## Gd1 Ho1 O2 Se1 in P3m1
r²SCAN results
mean net atomic charge of Gd from Bader analysis: 2.04 e
mean net atomic charge of Ho from Bader analysis: 2.09 e
mean net atomic charge of O from Bader analysis: -1.40 e
mean net atomic charge of Se from Bader analysis: -1.33 e

## In3 Mg2 Mn1 S8 in R-3m
PBEsol+DMFT results
long-time d-shell moment in the paramagnet (maximum over sites): 3.992 μ_B
maximum instantaneous local moment of a d shell: 4.114 μ_B

## Ga1 Ni15 Si4 in P4/mmm
r²SCAN results
electronic density of states at the Fermi level N(E_F): 0.53 per eV per atom

## Al3 Nb1 Ni12 in P4/mmm
r²SCAN + spin-orbit coupling results
total spin magnetisation (μ₀M_spin): 0.11 T

## Ag3 Ba3 Mg8 in Immm
r²SCAN results
mean net atomic charge of Ba from Bader analysis: 1.10 e
mean net atomic charge of Mg from Bader analysis: 0.49 e
mean net atomic charge of Ag from Bader analysis: -2.42 e

## Al6 Be2 O11 in P-1
r²SCAN results
magnetic moment per atom: 0.00 μ_B/atom

## Bi1 Cr2 O8 W1 in Cmmm
r²SCAN+U results
modulus of rigidity (G): 97.7 GPa
Young modulus: 252 GPa
Poisson ratio: 0.29
mass per unit volume: 7.56 g/cm^3
bulk modulus (K): 199 GPa
Ranganathan–Ostoja-Starzewski anisotropy index: 1.5

## La7Sb in Fm-3m
r²SCAN results
reflectivity for light of wavelength 450 nm: 62 %
reflectivity for light of wavelength 550 nm: 72 %
reflectivity for light of wavelength 633 nm: 71 %
reflectivity for light of wavelength 650 nm: 72 %

## Cu2 O6 Rh1 Te1 in P-1
r²SCAN+U results
nearest-neighbour Te–O distance: 1.87 Å
nearest-neighbour Cu–O distance: 1.88 Å
nearest-neighbour Rh–O distance: 1.98 Å

## Np2 Te5 in P42/nmc
mBEEF results
remark: doubtful: the k-mesh, or the interpolation on it, may be too coarse
maximum local spin moment: 3.666 μ_B

## Cu1 Pr1 Si1 in P63/mmc, neutral Si vacancy (V_Si), under silicon-rich conditions
r²SCAN results
formation energy before relaxation: 2.81 eV
ΔM_tot (excluding 4f moments): 0.0 μ_B

## Cu3 Sn4 in C2/m, lattice fixed to that of Au3Sn4
GGA-PBEsol results
wavenumber of the lowest-lying optical phonon at the Brillouin zone centre (negative if imaginary): 42.83 cm-1

## TiS (titanium(II) sulfide) in P-6m2
PET-OMat-S (machine-learned potential) results
polycrystalline shear modulus in the Voigt-Reuss-Hill approximation: 104.2 GPa
VRH Young's modulus: 249.8 GPa
single-crystal elastic constant C11: 224.5 GPa
single-crystal elastic constant C12: 74.85 GPa
single-crystal elastic constant C13: 82.96 GPa
single-crystal elastic constant C33: 333.0 GPa

## C2 Cd1 N4 Zn1 in I212121
HSE results
computed VBM–CBM gap: 4.13 eV

## B1 Re1 Ta1 in Pmma
r²SCAN results
modulus of rigidity (G): 202 GPa
Young modulus: 504 GPa

## Ir3 Mn1 Nb2 in Cmmm, 120-degree spiral spin configuration
LDA results
remark: doubtful
V/N: 14.2 A^3/atom

## C1 Co1 Rh2 Y1 in P4/mmm
r²SCAN results
formation enthalpy: -0.34 eV per atom

## Cr3 La2 O12 in Fddd
r²SCAN results
average on-site force constant of La: 175 N/m
average on-site force constant of Cr: 1005 N/m
average on-site force constant of O: 260 N/m

## ScMg2Au4Zn in R-3m
r²SCAN results
formation enthalpy: -0.57 eV per atom

## SrLaPt2P2 in P-3m1
GGA-PBEsol results
B_0: 106 GPa

## Au1 N1 Sr2 in R3m
r²SCAN results
electron effective mass in the ab plane: 0.20 m_0
m_e* along c: 0.77 m_0

## Au1 Ga2 Li1 S4 in I-4
r²SCAN results
electron effective mass: 0.23 m_0

## F8 Pb2 V1 in C2/m
r²SCAN+U shifted to the HSE06 gap results
direct absorption onset at α = 1 μm⁻¹: 4.23 eV
computed onset energy in excess of the band gap E_g: 0.98 eV
direct absorption onset at α = 10 μm⁻¹: 6.14 eV
α at 589 nm (direct transitions only): 0.00 per μm
ideal solar cell efficiency for a 0.5 μm thick absorber with direct absorption only: 0.3 %

## Ag5IO6 (silver orthoperiodate) in R-3c
BLYP results
formation enthalpy: -0.14 eV per atom

## Br4 Cl2 Fr2 Po1 in I4/mmm
HSE results
computed direct band gap: 3.68 eV
computed fundamental gap including spin–orbit effects: 2.44 eV
computed direct gap E_g,dir with spin-orbit coupling included: 2.79 eV

## Na3Li2PuO6 in C2/m
r²SCAN results
absolute value of the spin moment μ_S at the Pu site (SOC included): 1.08 μ_B
net spin moment with SOC: 0.97 μB per formula unit

## KNaTeO3·3H2O in P31c, p-type carriers
HSE06 + spin-orbit coupling results
highest power factor normalised by the relaxation time at room temperature: 16 ×10¹⁰ W/(m K² s)
highest power factor normalised by the relaxation time at 600 K: 22 ×10¹⁰ W/(m K² s)
highest power factor normalised by the relaxation time at 900 K: 24 ×10¹⁰ W/(m K² s)

## Fe0.25Zn0.75Ta2O6 in P42/mnm, statistically disordered mixed crystal
r²SCAN+U results
V/N: 11.5 A^3/atom

## ε-Ag3Sn in Pmmn, +1.5% axial strain along [010] at fixed cross-section
GGA-PBEsol results
wavenumber of the lowest-lying optical phonon at the Brillouin zone centre (negative if imaginary): 64.44 cm-1

## Ge1 N2 O1 Si1 in Cm
r²SCAN + spin-orbit coupling results
VB spin splitting: 0.00 meV
spin splitting Δ_CB: 0.00 meV

## AgP3O9 in C2221
r²SCAN results
energy above the convex hull: 70 meV per atom
cohesive energy E_c: 4.72 eV per atom
mass per unit volume: 3.60 g/cm^3

## Rh3 Sc1 Ti2 in P4/mmm
r²SCAN results
formation enthalpy: -0.88 eV per atom